Computed values

| Formula | Symmetry | Case | Functional | Result |
|---|---|---|---|---|
| barium calcium cobalt fluoride (BaCaCo2F8) | P-1 | - | r2SCAN+U | modulus of rigidity (G) 25.8 GPa; elastic modulus (E) 67.5 GPa; Poisson's ratio 0.31; density 4.20 g/cm^3; K 57.9 GPa; universal elastic anisotropy (AU) 0.85 |
| intermetallic Cr5Fe3 | Cmmm | - | r2SCAN+rVV10 | N(E) within ~0.2 eV of EF 0.629 states/eV per atom; spin polarisation of the electronic states near the Fermi level 17.27 %; max. atomic spin moment ms 2.681 μ_B |
| LaSe2 | C2/m | - | DFT-r2SCAN | lowest optical phonon frequency at Γ (imaginary shown as negative) 56.68 1/cm; direction-averaged optical dielectric constant 7.966; polarization-averaged long-wavelength refractive index 2.822 |
| mercury cadmium telluride (HgCd3Te4) | I-42m | - | r2SCAN+rVV10 | phonon contribution to the Helmholtz free energy (T = 50 K) 15 meV atom⁻¹; phonon contribution to the Helmholtz free energy (T = 100 K) 6 meV atom⁻¹; phonon contribution to the Helmholtz free energy (T = 200 K) -28 meV atom⁻¹; phonon contribution to the Helmholtz free energy (T = 298 K) -73 meV atom⁻¹; phonon contribution to the Helmholtz free energy (T = 600 K) -258 meV atom⁻¹; phonon contribution to the Helmholtz free energy (T = 1000 K) -562 meV atom⁻¹ |
| AgPS | Pnma | gap: HSE06, wavelength: 589, thickness: 500 | r2SCAN with independent particles and HSE06's gap, at long wavelengths | long-wavelength refractive index (IPA) 2.891; IPA birefringence Δn(0) in the static limit 0.141 |
| Cu2CdGeTe4 | I-42m | at 300 K | r2SCAN+rVV10 | Λ_median of heat-carrying phonons 87 nm; median speed of heat-carrying phonons 1.9 km/s; median relaxation time τ of the heat carriers 48 ps |
| CoSi(BO3)2 | R-3 | - | r2SCAN+U | electron effective mass m* 25.00 m_0 |
| intermetallic Ca3Ag8Ga | Cm | neutral gallium-on-calcium antisite defect (GaCa) (next to 12 Ag and 4 Ca), supercell size: 36 atoms | DFT-PBEsol | N(E) within ~0.4 eV of EF 0.412 states/eV per atom |
| sodium promethium bismuth sulfide (Na2PmBiS4) | P2/m | - | DFT-r2SCAN | DOS effective mass md* of the conduction band 0.85 m_0; effective density of states in the conduction band at 300 K 2e+19 cm^-3; energy separation between the two lowest conduction bands 0.28 eV; hole effective mass mh* 0.61 m_0; density of states effective mass of holes 0.79 m_0; effective valence band density of states (300 K) 1.8e+19 cm^-3 |
| In2GeTe | I-42d | - | r2SCAN + SOC | r2SCAN Eg w/ SOC 0.10 eV |
| AgCuSF6 | P1 | - | r2SCAN+rVV10 | heat of formation -1.6 eV atom⁻¹ |
| LiHfIrSi | F-43m | - | DFT-r2SCAN | theoretical E_gap 2.0 eV |
| film of AuZn (110) on CaO (100) | - | - | r2SCAN+rVV10 | shortest film–substrate distance 2.01 Å; interfacial dipole shift 2.23 eV |
| rubidium barium osmium oxide (Rb2BaOs2O7) | I4/mmm | - | r2SCAN shifted to the HSE06 gap | long-wavelength limit of the optical refractive index n∞ 2.57; high-frequency dielectric constant 6.63; real part of the complex refractive index at 589 nm 3.06; birefringence Δn at long wavelengths 0.273; Δn(589 nm) 0.623; direct optical absorption onset E_onset at 1 μm⁻¹ 2.40 eV |
| intermetallic Li2Ga7 | R3m | (11-20) surface plane | DFT-r2SCAN | electron work function 4.0 eV |
| potassium sodium manganese sulfide (KNaMnS3) | Cmcm | - | r2SCAN+rVV10 | site-projected magnetic moment of Mn 2.87 μ_B |